derived from HSE06, and from the study of self-trapping (r²SCAN, with the carrier's self-interaction removed), with any spin-orbit correction gives LiTaTeO6 (No. 146) a theoretical energy gap, corrected for any spin-orbit coupling, minus the depth of the self-trapped electron state below the CBM of 2.89 eV.